First-principles data

- PtNi3Si4 [P2_1/m]: DFT-PBEsol unit cell volume (16 atoms) 201.6 Å³
- Pr2Ti3O8Cl2 [Pbcn]: DFT-r2SCAN unit cell volume 874.8 Å³, number of formula units Z 4
- Ca5Ga [P4/mmm]: DFT-PBEsol unit cell volume 207.6 Å³, number of formula units Z 1
- Ba4PdSe5 [I4/m]: DFT-HSE06 unit cell volume (Z = 2) 657.4 Å³
- MnCoPtAl [F-43m]: DFT-PBEsol unit cell volume 206.5 Å³, number of atoms in the cell 16
- Fe2Rh3Pd [P4/mmm]: DFT-r2SCAN unit cell volume (Z = 1) 81.30 Å³
- Li4MnO3 [I-4m2]: DFT-r2SCAN unit cell volume (16 atoms) 147.7 Å³
- cubic SrF2 [Fm-3m]: DFT (LDA) unit cell volume 181.7 Å³, number of formula units Z 4
- ZnThN2 [Pmmn]: DFT-r2SCAN unit cell volume 123.8 Å³, number of atoms in the cell 8
- InAs [P42/mnm]: r2SCAN+rVV10 unit cell volume 237.2 Å³, number of atoms in the cell 8
- FeGaI6 [Cm]: rev-vdW-DF2 unit cell volume 673.2 Å³, number of atoms in the cell 16, volume per atom 42.07 Å³
- Ba4CdO5 [I4/mmm]: DFT-PBE unit cell volume (Z = 2) 416.1 Å³
- V4O [P4/nmm]: DFT-r2SCAN unit cell volume (10 atoms) 118.1 Å³
- Rh4Zn3Sn [Im-3m]: DFT-r2SCAN unit cell volume 225.9 Å³, number of formula units Z 2
- TlMnGe2O6 [C2/c]: PBE+U unit cell volume 551.6 Å³, number of atoms in the cell 40
- Heusler TiCo2Sn [Fm-3m]: DFT-PBE unit cell volume (16 atoms) 225.7 Å³, volume per atom 14.11 Å³
- Ta3NbO10 [Cm]: DFT-HSE06 unit cell volume 384.0 Å³, number of atoms in the cell 28
- HgCd2NpO6 [R3]: DFT-r2SCAN unit cell volume (hexagonal axes) 426.9 Å³, number of atoms in the cell 30
- Cs3AgAl4O8 [P-1]: DFT-PBEsol unit cell volume 596.2 Å³, number of atoms in the cell 32
- CaPt5 [P6/mmm]: DFT-PBEsol unit cell volume 107.0 Å³, number of atoms in the cell 6
- Mg2Zn3S2O3 [P1]: DFT-r2SCAN unit cell volume (10 atoms) 147.8 Å³
- TaNb2V3N6 [P31m]: DFT-PBEsol unit cell volume 139.2 Å³, number of formula units Z 1, volume per atom 11.60 Å³
- Li2CrI6O18 [P3]: PBE+U unit cell volume (Z = 1) 402.6 Å³
- TlCa7W8O32 [P-4]: r2SCAN+U+rVV10 unit cell volume 620.2 Å³, number of formula units Z 1
- HfSSe [P3m1]: rev-vdW-DF2 unit cell volume (3 atoms) 69.48 Å³
- Ir4AlGa3 [Im-3m]: LAK unit cell volume (16 atoms) 224.4 Å³
- omega-phase niobium: GFN1-xTB (tight binding) unit cell volume (3 atoms) 59.62 Å³
- Li3AlGa2S6 [C2]: r2SCAN+D3(BJ)-ATM unit cell volume 464.9 Å³, number of formula units Z 2
- NaBiCl4 (sodium tetrachlorobismuthate) [P2/c]: r2SCAN+rVV10 unit cell volume 330.7 Å³, number of formula units Z 2
- TiW3O8 [P2]: CHGNet 0.3.0 (machine-learned potential) (remark: doubtful: it relaxed to a cell whose proportions differ from the given one's by over 8%) unit cell volume (12 atoms) 142.6 Å³
- FrKI2 [R-3m]: DFT-HSE06 unit cell volume (hexagonal axes) 645.2 Å³, number of formula units Z 3
- HfZrSbP [P-6m2]: DFT (LDA) unit cell volume 158.6 Å³, number of formula units Z 2